Simulation summary

| Crystal | Symmetry | Method | Result |
|---|---|---|---|
| Ba2LaTeO6 | #87 | r2SCAN | average Bader charge of Ba 1.59 e; average Bader charge of La 2.07 e; average Bader charge of Te 2.74 e; average Bader charge of O -1.33 e |
| AgPdF4 | P21/c | HSE06 | calculated E_gap 1.29 eV |